We ran GGA-PBEsol on FeNiGe (space group P6_3/mmc) (remark: not the ground state) and found that its cell volume V (6 atoms) is 69.77 Å³.
We ran vdW-DF-C09 on antifluorite Li2Se (space group Fm-3m) and found that its unit-cell volume is 216.5 Å³, its number of formula units Z is 4 and its volume per atom is 18.04 Å³.